DFT results

According to DFT (r2SCAN), SrInGaP₂ [P6₃mc, #186] has a magnetic moment of 0.0 μB per atom. At the DFT (r2SCAN) level, CsNp2O7 [Pc] shows a magnetic moment of 0.0 μB per atom. According to DFT (r2SCAN), CuSi₂N₃ [Imm2, #44] has a magnetic moment of 0.0 μB per atom. At the r2SCAN+rVV10 level, Sr₂ZnO₂I₂ [P-3m1, #164] shows a magnetic moment of 0.0 μB per atom. At the DFT (r2SCAN) level, Pa2OsAs [R-3m] shows a magnetic moment of 0.0 μB per atom. At the DFT (r2SCAN) level, Ti2TcGa [Fm-3m] shows a magnetic moment of 0.0 μB per atom. At the DFT (r2SCAN) level, CaLu2O4 [R3m] shows a magnetic moment of 0.0 μB per atom. At the DFT (r2SCAN) level, AgAu₃Sn [P2₁3, #198] shows a magnetic moment of 0.0 μB per atom.